DFT results

## KScO2 (I-42d)
r2SCAN results
cell volume: 282.9 Å³
number of atoms in the cell: 16

## NaSrCu2ScTiS6 (P21)
r²SCAN+rVV10 results
conventional cell volume: 451.2 Å³
number of atoms in the cell: 24

## ferruccite (NaBF4) (Cmcm)
CHGNet 0.3.0+D3(BJ) (machine-learned potential) results
cell volume: 283.2 Å³
number of atoms in the cell: 24

## VNi7 (P-6m2)
PBEsol results
volume of the conventional unit cell: 84.41 Å³
number of atoms in the cell: 8

## L12 TiPt3 (Pm-3m)
PBEsol results
unit cell volume (Z = 1): 59.24 Å³

## Mg2TiRh4Sn (P4/mmm)
r2SCAN results
volume of the unit cell: 119.9 Å³
number of formula units Z: 1
volume per atom: 14.99 Å³

## PtIrAl2 (I-4m2)
r²SCAN+rVV10 results
unit cell volume: 112.7 Å³
number of atoms in the cell: 8

## ordered Na1.25Li0.75O (P-42m)
vdW-DF3-opt2 results
unit cell volume: 133.3 Å³
number of atoms in the cell: 12
volume per atom: 11.11 Å³

## Nb3In (Pm-3n)
r2SCAN results
unit-cell volume: 149.5 Å³
number of formula units Z: 2

## Ca2YNbO6 (P21/c)
PBE results
unit-cell volume: 266.6 Å³
number of atoms in the cell: 20

## CdCo2Zn7O10 (P3m1)
PBE+U results
cell volume: 256.0 Å³
number of formula units Z: 1

## CuRh2O4 (Fd-3m)
PBEsol results
cell volume V: 607.9 Å³
number of formula units Z: 8